Formula	Space group	Method	Result
WMnB	Pnma, no. 62	DFT (r2SCAN)	elastic constant (C44) 243 GPa; elastic constant (C55) 181 GPa; elastic constant (C66) 271 GPa
Cs$_3$Al$_2$P$_3$	P2$_1$/m, no. 11	r²SCAN+rVV10	elastic constant (C11) 51.0 GPa; elastic constant (C12) 13.1 GPa; elastic constant (C13) 19.2 GPa; elastic constant (C22) 62.0 GPa; elastic constant (C23) 6.9 GPa; elastic constant (C33) 57.9 GPa
Cu(NH$_3$)$_5$F$_2$·NH$_3$	P2$_1$, no. 4	r²SCAN+rVV10	elastic constant (C11) 33.8 GPa; elastic constant (C12) 23.1 GPa; elastic constant (C13) 16.3 GPa; elastic constant (C22) 35.1 GPa; elastic constant (C23) 20.0 GPa; elastic constant (C33) 37.5 GPa
C$_{12}$H$_{14}$Br$_2$I$_4$N$_2$Pb	P2$_1$/c, no. 14	r²SCAN+rVV10	elastic constant (C46) -1.1 GPa
WCrB$_2$	Amm2, no. 38	DFT (r2SCAN)	elastic constant (C11) 557 GPa; elastic constant (C12) 173 GPa; elastic constant (C13) 158 GPa; elastic constant (C22) 510 GPa; elastic constant (C23) 184 GPa; elastic constant (C33) 539 GPa
Y$_2$As$_4$O$_9$	P$\bar{1}$, no. 2	DFT (r2SCAN)	elastic constant (C11) 135 GPa; elastic constant (C12) 37.9 GPa; elastic constant (C13) 13.5 GPa; elastic constant (C22) 113 GPa; elastic constant (C23) 13.8 GPa; elastic constant (C33) 59.2 GPa
LaY$_5$In$_3$	P6$_3$/mcm, no. 193	DFT (r2SCAN)	elastic constant (C11) 94.2 GPa; elastic constant (C12) 50.5 GPa; elastic constant (C13) 24.2 GPa; elastic constant (C33) 95.2 GPa; elastic constant (C44) 37.1 GPa
La$_2$InTe	Cmcm, no. 63	r²SCAN+rVV10	elastic constant (C11) 86.3 GPa; elastic constant (C12) 27.4 GPa; elastic constant (C13) 52.1 GPa; elastic constant (C22) 122 GPa; elastic constant (C23) 22.4 GPa; elastic constant (C33) 89.2 GPa
AgMgF$_6$	P$\bar{3}$1c, no. 163	DFT (r2SCAN)	elastic constant (C11) 65.5 GPa; elastic constant (C12) 26.1 GPa; elastic constant (C13) 35.6 GPa; elastic constant (C33) 93.3 GPa; elastic constant (C44) 41.1 GPa; elastic constant (C15) -1.3 GPa
Rh$_7$Sb	Fm$\bar{3}$m, no. 225	DFT (r2SCAN)	elastic constant (C11) 371 GPa; elastic constant (C12) 193 GPa; elastic constant (C44) 157 GPa
H2BOF3	P21/c	r²SCAN+rVV10	elastic constant (C46) 1.0 GPa
MgZr$_2$O$_5$	Cmcm, no. 63	DFT (r2SCAN)	elastic constant (C44) 57.5 GPa; elastic constant (C55) 78.2 GPa; elastic constant (C66) 33.7 GPa